DFT results

Cu₂MnSiSe₄ (I-42m) was studied in HSE, where its calculated least direct gap equals 1.99 eV.
A (110) slab of BaAu₂Se₂ (barium gold selenide) (I4₁/amd) (terminated by a half-occupied layer of Au over BaSe₂, from the bulk band edges) was studied in r²SCAN+rVV10, where its surface electron affinity equals 3.99 eV.
Li₄RhO₄ (lithium rhodium oxide) (I4/m) was studied in SevenNet-l3i5 (machine-learned potential), where its formation energy equals -1.49 eV per atom.
Within HSE12s, a sheet of GeGa2Se4 is found to have a calculated band gap of 0.00 eV.
Within r²SCAN, Nb₅Ru₆Ge (niobium ruthenium germanide) (Immm) is found to have a volume of 15.4 Å³ per atom.
VNb₄N₅ (vanadium niobium nitride) (P-6m2) was studied in GGA-PBEsol, where its bulk modulus equals 337 GPa.
Within r²SCAN+U, K₂CuHgF₆ (potassium copper mercury fluoride) (I4/m) is found to have a mean Bader charge (K) of 0.90 e, a mean Bader charge (Cu) of 1.43 e, a mean Bader charge (Hg) of 1.30 e and a mean Bader charge (F) of -0.76 e.
A (10-12) slab of Lu₅Si₃N (P6₃/mcm) was studied in r²SCAN, where its surface energy equals 1.49 J/m².